{"formula": "In3Cl2I", "sg": "P-6m2, hexagonal", "xc": "DFT-PBE", "conventional cell volume [Å³]": 219.5, "number of formula units Z": 1}
{"formula": "CuAu-ordered Ga2SbAs", "sg": "P-4m2, tetragonal", "xc": "MACE-MPA-0 (machine-learned potential)", "conventional cell volume [Å³]": 106.9, "number of atoms in the cell": 4}
{"formula": "AlReO4", "sg": "P2/c, monoclinic", "xc": "DFT-r2SCAN", "conventional cell volume (12 atoms) [Å³]": 114.2, "volume per atom [Å³]": 9.520}
{"formula": "Sc4PAsBi2", "sg": "P2/m, monoclinic", "xc": "rev-vdW-DF2", "conventional cell volume [Å³]": 185.0, "number of formula units Z": 1}
{"formula": "bromellite (BeO)", "xc": "PET-OMat-S (machine-learned potential)", "conventional cell volume (4 atoms) [Å³]": 28.25, "volume per atom [Å³]": 7.064}
{"formula": "BaTiSe3", "sg": "P4mm, tetragonal", "xc": "DFT-r2SCAN", "conventional cell volume (5 atoms) [Å³]": 130.8}
{"formula": "BiBr3", "sg": "C2/m", "xc": "r2SCAN+rVV10", "conventional cell volume [Å³]": 564.2, "number of formula units Z": 4, "volume per atom [Å³]": 35.26}
{"formula": "L12 TaIr3", "sg": "Pm-3m", "xc": "DFT-r2SCAN", "conventional cell volume (4 atoms) [Å³]": 59.54}
{"formula": "Co2HfSi2", "sg": "I4/mmm, tetragonal", "xc": "WC", "conventional cell volume (10 atoms) [Å³]": 130.8, "volume per atom [Å³]": 13.08}
{"formula": "Ti4Co3Ni", "sg": "Amm2", "xc": "r2SCAN+rVV10", "conventional cell volume [Å³]": 208.7, "number of formula units Z": 2, "volume per atom [Å³]": 13.05}
{"formula": "Ca2EuMg2", "sg": "P42/mnm, tetragonal", "xc": "DFT-PBE", "conventional cell volume [Å³]": 695.6, "number of atoms in the cell": 20, "volume per atom [Å³]": 34.78}
{"formula": "Nb2RhGa", "sg": "Pmmm, orthorhombic", "xc": "MACE-MPA-0 (machine-learned potential)", "conventional cell volume [Å³]": 64.73, "number of atoms in the cell": 4}
{"formula": "Eu2NiMnO6 double perovskite", "xc": "r2SCAN+U", "conventional cell volume (Z = 2) [Å³]": 222.6}
{"formula": "InB2N2P", "sg": "P3m1, trigonal", "xc": "r2SCAN+D3(BJ)", "conventional cell volume (12 atoms) [Å³]": 147.5}
{"formula": "γ-TeO2", "sg": "P212121", "xc": "DFT-r2SCAN", "conventional cell volume (Z = 4) [Å³]": 190.2}
{"formula": "cubic spinel Ge3N4", "xc": "PET-MAD-S 1.6 (machine-learned potential)", "conventional cell volume (56 atoms) [Å³]": 552.6}
{"formula": "CuFeMo2O8", "sg": "C2/c, monoclinic", "xc": "PBE+U", "conventional cell volume [Å³]": 535.7, "number of atoms in the cell": 48}
{"formula": "galena (PbS)", "sg": "Fm-3m", "xc": "DFT-PBEsol", "conventional cell volume (Z = 4) [Å³]": 205.7}
{"formula": "RbNaTa2O6", "sg": "Fm-3m, cubic", "xc": "DFT (LDA)", "conventional cell volume [Å³]": 494.1, "number of atoms in the cell": 40}
{"formula": "HfZrN2", "sg": "P4/mmm", "xc": "DFT-r2SCAN", "conventional cell volume (4 atoms) [Å³]": 47.10, "volume per atom [Å³]": 11.78}
{"formula": "Bi2Se2Te", "sg": "Immm, orthorhombic", "xc": "r2SCAN+D3(BJ)", "conventional cell volume [Å³]": 333.9, "number of atoms in the cell": 10, "volume per atom [Å³]": 33.39}
{"formula": "SbB2NAs2", "sg": "Imm2", "xc": "r2SCAN+D3(BJ)", "conventional cell volume (12 atoms) [Å³]": 181.0, "volume per atom [Å³]": 15.09}
{"formula": "CsLiRe2O8", "sg": "P-3m1, trigonal", "xc": "DFT-r2SCAN", "conventional cell volume [Å³]": 229.4, "number of formula units Z": 1}
{"formula": "wurtzite InN", "xc": "GFN1-xTB (tight binding)", "conventional cell volume (4 atoms) [Å³]": 69.65}
{"formula": "CsBC", "sg": "P-6m2, hexagonal", "xc": "DFT-r2SCAN", "conventional cell volume (Z = 1) [Å³]": 45.43}
{"formula": "Fe2S3", "sg": "Cmc21, orthorhombic", "xc": "r2SCAN+rVV10", "conventional cell volume [Å³]": 413.0, "number of formula units Z": 4, "volume per atom [Å³]": 20.65}
{"formula": "Fe3O3(OH)3·H2O", "sg": "P21, monoclinic", "xc": "r2SCAN+U+rVV10", "conventional cell volume [Å³]": 234.0, "number of formula units Z": 2}
{"formula": "La2ZnNiSb2", "sg": "P-6m2, hexagonal", "xc": "PET-OMat-S (machine-learned potential)", "conventional cell volume [Å³]": 149.5, "number of atoms in the cell": 6}
{"formula": "ScRh2Si2", "sg": "I4/mmm, tetragonal", "xc": "DFT-r2SCAN", "conventional cell volume (10 atoms) [Å³]": 154.2}
{"formula": "V2FeBe3", "sg": "P63/mmc, hexagonal", "xc": "DFT-r2SCAN", "conventional cell volume [Å³]": 124.9, "number of formula units Z": 2, "volume per atom [Å³]": 10.41}
{"formula": "K2FeGeTe4", "sg": "I-42m, tetragonal", "xc": "SevenNet-l3i5+D3(BJ) (machine-learned potential)", "conventional cell volume [Å³]": 490.6, "number of atoms in the cell": 16, "volume per atom [Å³]": 30.66}
{"formula": "Ru7Al", "sg": "Fm-3m", "xc": "GFN1-xTB (tight binding)", "conventional cell volume [Å³]": 429.9, "number of atoms in the cell": 32}